{"formula": "Nb5GaSb2", "sg": "I4/mcm, tetragonal", "xc": "r2SCAN", "shear modulus G [GPa]": 94, "E [GPa]": 239}
{"formula": "Zr2AuZn", "sg": "Amm2", "xc": "r2SCAN", "CIELAB lightness L*": 75, "colour parameter a*": 1, "b* value": 5, "chroma C*": 5}
{"formula": "(C10H10N2I)(PF6)", "sg": "C2/m, monoclinic", "xc": "r²SCAN+rVV10", "formation energy [eV per atom]": -0.70}
{"formula": "Ba5LaSe6", "sg": "C2/m", "xc": "r²SCAN+rVV10", "stiffness matrix element C44 [GPa]": 37.0, "stiffness matrix element C55 [GPa]": 36.9, "stiffness matrix element C66 [GPa]": 26.9, "stiffness matrix element C15 [GPa]": -13.8, "stiffness matrix element C25 [GPa]": 14.5, "stiffness matrix element C35 [GPa]": 0.2}
{"formula": "Al3BC", "sg": "P63/mmc, hexagonal", "xc": "HSE06 with spin–orbit coupling", "equilibrium electron-hole pair density of the undoped crystal at 600 K [per cm³]": 4.4e+15, "equilibrium electron-hole pair density of the undoped crystal at 900 K [per cm³]": 2e+17}
{"formula": "CsCuHgSe2", "sg": "Cmme, orthorhombic", "xc": "r²SCAN+rVV10", "electron density-of-states effective mass [m₀]": 0.33, "N_c at 300 K [per cm³]": 4.8e+18, "energy of the next conduction band above the lowest one [eV]": 0.12, "hole mass [m₀]": 1.0, "hole density-of-states effective mass [m₀]": 1.0, "effective valence band density of states (300 K) [per cm³]": 2.5e+19}
{"formula": "VCoSi", "sg": "P-62m, hexagonal", "case": "neutral vacant silicon site (next to 3 Co and 6 V), relative to the pure elements, supercell of 27 atoms", "xc": "PBEsol", "defect formation energy [eV]": 3.75}
{"formula": "Ag3VS4", "sg": "Pmn21", "xc": "r²SCAN with spin–orbit coupling", "remark": "The undoped crystal's own electrons and holes change the coefficient by 10 μV/K or more up to 10¹⁸ per cm³ at 600 K and up to 10¹⁹ at 900 K, and the second set's often at heavier doping and lower temperature too. Those values hang on the gap, and on giving electrons and holes the same relaxation time. r2SCAN usually makes a gap too narrow. HSE06 gives these bands a gap of 1.38 eV", "intrinsic a-axis conductivity normalised by the relaxation time τ at 600 K [×10¹⁸ per Ω m s]": 0.0041, "intrinsic a-axis conductivity normalised by the relaxation time τ at 900 K [×10¹⁸ per Ω m s]": 0.088, "undoped conductivity σ along lattice vector b divided by scattering time τ at 600 K [×10¹⁸ per Ω m s]": 0.0039, "undoped conductivity σ along lattice vector b divided by scattering time τ at 900 K [×10¹⁸ per Ω m s]": 0.073, "relaxation-time-normalized electrical conductivity of the undoped crystal parallel to the c axis at 600 K [×10¹⁸ per Ω m s]": 0.0043, "relaxation-time-normalized electrical conductivity of the undoped crystal parallel to the c axis at 900 K [×10¹⁸ per Ω m s]": 0.10}
{"formula": "amorphous Al63Si21Sc16 oxide", "xc": "a learned potential", "density [g/cm3]": 2.910, "atomic number density [atoms/nm³]": 81.855, "⟨CN_cation⟩": 4.552}
{"formula": "Ti9Co2Ru18B8", "sg": "P4/mbm, tetragonal", "xc": "r2SCAN", "formation energy [eV per atom]": -0.58}
{"formula": "MnFe", "sg": "P4/nmm, tetragonal", "xc": "r2SCAN", "abs. cross section per particle volume (small sphere in water, 400–700 nm) [μm²/μm³]": 16, "abs. cross section per particle volume (small sphere in water, 700–1350 nm) [μm²/μm³]": 4.4}
{"formula": "KCrW2O8", "sg": "P-3m1", "xc": "r²SCAN+U", "conduction-band effective mass parallel to the ab plane [m₀]": 2.1}